| formula | symmetry | system | functional | remark | result |
|---|---|---|---|---|---|
| Ca3Al3TaSi2O14 | P321 | holes | HSE06 + spin-orbit coupling | - | thermopower S with 1e+18 carriers/cm³ at 900 K 840 uV/K; thermopower S with 1e+19 carriers/cm³ at 900 K 642 uV/K; thermopower S with 1e+20 carriers/cm³ at 900 K 443 uV/K; thermopower S with 1e+21 carriers/cm³ at 900 K 245 uV/K |
| CP<sub>2</sub>Ru<sub>2</sub>Sr<sub>2</sub> | C2/m | - | r2SCAN | - | ε″ (interband, 0.5 eV) 28; ε″ (interband, 0.75 eV) 19; ε″ (interband, 1 eV) 14; ε″ (interband, 1.25 eV) 15; ε″ (interband, 1.5 eV) 12; ε″ (interband, 2 eV) 13 |
| alpha-BLi<sub>3</sub>O<sub>3</sub> | - | boron vacancy | r2SCAN with HSE06 band edges | - | zero-phonon line energy E<sub>ZPL</sub> for capture of an electron by the defect with charge -1 3.65 eV |
| BaNb<sub>8</sub>O<sub>14</sub> | Pbam | (100) surface, top layer 3 O, then O, from the bulk band edges | r2SCAN | - | CBM depth below vacuum 5.18 eV |
| GeHf<sub>2</sub>O<sub>8</sub>Zr | I-42m | - | r2SCAN shifted to the HSE06 gap | - | E<sub>onset</sub> (direct absorption, α = 1/μm) 6.11 eV; calculated blueshift of the absorption onset from the bandgap 0.10 eV; E<sub>onset</sub> (direct absorption, α = 10/μm) 6.51 eV; direct contribution to the absorption coefficient at 589 nm 0.00 per μm; ideal solar conversion efficiency of a 0.5 micron thick PV cell without phonon-assisted absorption 0.0 % |
| O<sub>5</sub>V<sub>4</sub> | I4/m | - | HSE06 | - | calculated smallest direct gap 1.69 eV; density 5.24 g/cm³; energy relative to the most stable decomposition products 15 meV/atom |
| CdGd<sub>4</sub>Ir | F-43m | - | r2SCAN | - | EFG tensor eigenvalue V<sub>zz</sub> for Cd -2.04 ×10²¹ V/m²; Cd-site field-gradient asymmetry parameter 0.65 |
| GaN covered by Si<sub>0.7</sub>Y<sub>0.3</sub>O<sub>1.85</sub> | - | - | r2SCAN with hybrid band edges | a learned potential made the glass; this method failed a lab check: barrier for electrons | conduction band offset (Si<sub>0.7</sub>Y<sub>0.3</sub>O<sub>1.85</sub> minus GaN) 3.252 eV |